r2SCAN+rVV10 run on CdSnAsP (space group Cc) finished: unit cell volume = 424.3 Å³, number of atoms in the cell = 16, volume per atom = 26.52 Å³
r2SCAN meta-GGA run on tetragonal Ag5F4I (space group I4/m, #87) finished: cell volume (Z = 2) = 344.0 Å³
DFT (PBEsol) run on monoclinic In4N2PSb (space group Cm, #8) finished: unit cell volume (16 atoms) = 349.4 Å³
SCAN+rVV10 run on CdHgTe2 (space group Pmn21) finished: conventional cell volume = 287.8 Å³, number of formula units Z = 2, volume per atom = 35.98 Å³